We ran DFT-r2SCAN on BaAg$_2$SnS$_4$ [#23] and found that its band edge's slope at 300 K (conduction edge at a fixed lattice) is -0.45 meV/K, its band edge's zero point shift (conduction edge at a fixed lattice) is -68 meV and its band edge's shift at 300 K (conduction edge at a fixed lattice) is -170 meV.